Crystal, Symmetry, Method, Result
orthorhombic Ho₂BaO₄, Pnma, r2SCAN shifted to the HSE06 gap, refractive index at long wavelengths 1.95; electronic permittivity 3.80; refractive index at 589 nm 1.98; birefringence at long wavelengths 0.024; birefringence at 589 nm 0.026; Abbe number 43
trigonal TcCaF₆, P312, r2SCAN shifted to the HSE06 gap, refractive index at long wavelengths 1.53; electronic permittivity 2.36; refractive index at 589 nm 1.55; birefringence at long wavelengths 0.021; birefringence at 589 nm 0.022; Abbe number 57
KAuH3, I4/mmm, r2SCAN shifted to the HSE06 gap, refractive index at long wavelengths 2.41; electronic permittivity 5.80; refractive index at 589 nm 2.79; birefringence at long wavelengths 0.378; birefringence at 589 nm 0.708; onset of direct absorption at 1 per μm 2.50 eV
spiroffite-type Co₂Te₃O₈, -, r2SCAN+U shifted to the HSE06 gap, refractive index at long wavelengths 2.05; electronic permittivity 4.18; refractive index at 589 nm 2.11; birefringence at long wavelengths 0.124; birefringence at 589 nm 0.139; Abbe number 24
triclinic AlPb₂NaF₈, P-1, r2SCAN shifted to the HSE06 gap, refractive index at long wavelengths 1.60; electronic permittivity 2.54; refractive index at 589 nm 1.62; birefringence at long wavelengths 0.043; birefringence at 589 nm 0.045; Abbe number 43
monoclinic ZnMgKBr₅, C2/c, r2SCAN+rVV10 shifted to the HSE06 gap, refractive index at long wavelengths 1.80; electronic permittivity 3.24; refractive index at 589 nm 1.84; birefringence at long wavelengths 0.029; birefringence at 589 nm 0.034; Abbe number 32
monoclinic AgTlNaCl₃, P2₁/m, r2SCAN+rVV10 shifted to the HSE06 gap, refractive index at long wavelengths 1.91; electronic permittivity 3.66; refractive index at 589 nm 1.97; birefringence at long wavelengths 0.039; birefringence at 589 nm 0.047; Abbe number 22
monoclinic VInSe₂, Cm, r2SCAN+rVV10 shifted to the HSE06 gap, refractive index at long wavelengths 4.17; electronic permittivity 17.4; refractive index at 589 nm 3.79; birefringence at long wavelengths 0.485; birefringence at 589 nm 0.240; onset of direct absorption at 1 per μm 0.64 eV
AsOBr, C2, r2SCAN+rVV10 shifted to the HSE06 gap, refractive index at long wavelengths 2.02; electronic permittivity 4.09; refractive index at 589 nm 2.10; birefringence at long wavelengths 0.415; birefringence at 589 nm 0.503; Abbe number 17
monoclinic Fe₂VP₃O₁₂, C2/c, r2SCAN+U shifted to the HSE06 gap, refractive index at long wavelengths 1.80; electronic permittivity 3.24; refractive index at 589 nm 1.84; birefringence at long wavelengths 0.046; birefringence at 589 nm 0.052; Abbe number 24
monoclinic NiZnAgF₆, C2/c, r2SCAN+U shifted to the HSE06 gap, refractive index at long wavelengths 1.78; electronic permittivity 3.17; refractive index at 589 nm 2.02; birefringence at long wavelengths 0.108; birefringence at 589 nm 0.178; onset of direct absorption at 1 per μm 2.27 eV
trigonal CoCdIO₆, P312, r2SCAN shifted to the HSE06 gap, refractive index at long wavelengths 2.09; electronic permittivity 4.35; refractive index at 589 nm 2.15; birefringence at long wavelengths 0.173; birefringence at 589 nm 0.201; Abbe number 24
Pb2LaUS6, R3, r2SCAN+rVV10 shifted to the HSE06 gap, refractive index at long wavelengths 2.68; electronic permittivity 7.18; refractive index at 589 nm 2.98; birefringence at long wavelengths 0.091; birefringence at 589 nm 0.140; onset of direct absorption at 1 per μm 2.28 eV
triclinic C₄H₂₀MnN₄O₁₈V₆, P-1, r2SCAN+U+rVV10 shifted to the HSE06 gap, refractive index at long wavelengths 1.94; electronic permittivity 3.77; refractive index at 589 nm 2.02; birefringence at long wavelengths 0.119; birefringence at 589 nm 0.160; Abbe number 14
KSc(SeO4)2, C2/m, r2SCAN shifted to the HSE06 gap, refractive index at long wavelengths 1.65; electronic permittivity 2.73; refractive index at 589 nm 1.67; birefringence at long wavelengths 0.026; birefringence at 589 nm 0.026; Abbe number 50
triclinic C₁₄H₂₈N₂O₆, P-1, r2SCAN+rVV10 shifted to the HSE06 gap, refractive index at long wavelengths 1.58; electronic permittivity 2.48; refractive index at 589 nm 1.59; birefringence at long wavelengths 0.069; birefringence at 589 nm 0.073; Abbe number 70
Ho3InS6, Pnnm, r2SCAN shifted to the HSE06 gap, refractive index at long wavelengths 2.67; electronic permittivity 7.12; refractive index at 589 nm 2.88; birefringence at long wavelengths 0.085; birefringence at 589 nm 0.140; onset of direct absorption at 1 per μm 2.45 eV
triclinic C₆H₁₀INO₂, P-1, r2SCAN+rVV10 shifted to the HSE06 gap, refractive index at long wavelengths 1.71; electronic permittivity 2.94; refractive index at 589 nm 1.74; birefringence at long wavelengths 0.226; birefringence at 589 nm 0.250; Abbe number 39
tetragonal KFr₃Po₂, P-4m2, r2SCAN shifted to the HSE06 gap + spin-orbit coupling, refractive index at long wavelengths 2.10; electronic permittivity 4.42; refractive index at 589 nm 2.38; birefringence at long wavelengths 0.003; birefringence at 589 nm 0.004; onset of direct absorption at 1 per μm 1.69 eV
C15H12N4O4S, P-1, r2SCAN+rVV10 shifted to the HSE06 gap, refractive index at long wavelengths 1.90; electronic permittivity 3.60; refractive index at 589 nm 2.02; birefringence at long wavelengths 0.465; birefringence at 589 nm 0.648; Abbe number 5.8
Al2P4S13, P-1, r2SCAN+rVV10 shifted to the HSE06 gap, refractive index at long wavelengths 2.27; electronic permittivity 5.16; refractive index at 589 nm 2.37; birefringence at long wavelengths 0.195; birefringence at 589 nm 0.240; Abbe number 17
Ag2V2O7, C2/c, r2SCAN shifted to the HSE06 gap, refractive index at long wavelengths 2.51; electronic permittivity 6.30; refractive index at 589 nm 4.33; birefringence at long wavelengths 0.941; birefringence at 589 nm 3.784; onset of direct absorption at 1 per μm 2.06 eV
trigonal RhAgBaF₆, P312, r2SCAN shifted to the HSE06 gap, refractive index at long wavelengths 1.58; electronic permittivity 2.49; refractive index at 589 nm 1.60; birefringence at long wavelengths 0.022; birefringence at 589 nm 0.026; Abbe number 48
TaS2BrCl, P-1, r2SCAN+rVV10 shifted to the HSE06 gap, refractive index at long wavelengths 2.39; electronic permittivity 5.69; refractive index at 589 nm 2.51; birefringence at long wavelengths 0.188; birefringence at 589 nm 0.252; onset of direct absorption at 1 per μm 2.73 eV